Formula & Symmetry & Functional & Result \\
\hline
Y4As2S3 & P2/m & r2SCAN+D4 & volume of the conventional unit cell (18 atoms) 454.3 Å³ \\
KPb2I5 & I4/mcm & r2SCAN+rVV10 & volume of the conventional unit cell 1213 Å³; number of formula units Z 4 \\
Ta2HfW5 & Pmm2 & PET-OMAD-S (machine-learned potential) & conventional cell volume 135.2 Å³; number of atoms in the cell 8 \\
Nb3P & I-42m & PET-OMat-S (machine-learned potential) & unit-cell volume 533.6 Å³; number of formula units Z 8 \\
CsCl-type TaMo & - & r2SCAN & cell volume V (2 atoms) 33.24 Å³ \\
ZrTiSe3Te & Cm & r2SCAN+rVV10 & volume of the conventional unit cell 304.7 Å³; number of formula units Z 2 \\
ScRhAs & Pnma & r2SCAN & volume of the unit cell 196.6 Å³; number of formula units Z 4 \\
CuIn3Sb2Te2 & P-4m2 & HSEsol & unit-cell volume (Z = 1) 253.5 Å³ \\
HfTaC2 & R-3m & rSCAN & unit cell volume (hexagonal axes) 140.5 Å³; number of formula units Z 3 \\
Cs2RhF4Cl2 & I4/mmm & SevenNet-l3i5 (machine-learned potential) & cell volume V 444.2 Å³; number of formula units Z 2 \\
KNbS3 & R3m & rSCAN & volume of the conventional unit cell (hexagonal axes) 356.9 Å³; number of atoms in the cell 15; volume per atom 23.79 Å³ \\
Ga4NAsPSb & C2 & PBEsol & cell volume 314.3 Å³; number of atoms in the cell 16; volume per atom 19.64 Å³ \\
PtSn2V2Se10 & Cm & r2SCAN+rVV10 & conventional cell volume 692.9 Å³; number of formula units Z 2 \\
Sc4Li3Zn & P4/mmm & PBEsol & cell volume 158.7 Å³; number of atoms in the cell 8 \\
ScMgAl & P63/mmc & r2SCAN & unit cell volume 120.4 Å³; number of formula units Z 2 \\
ZrPb2 & P6_222 & HSE06 & volume of the conventional unit cell (9 atoms) 222.3 Å³ \\